Calculated properties

tetragonal Ba2Zn4GaSn3 in P-4m2 by r²SCAN -> enthalpy of formation -0.5 eV/atom
orthorhombic Ir2ZrSi in Cmcm by r2SCAN with the coupling to phonons -> γ (r2SCAN) 7.66 mJ/(mol K²)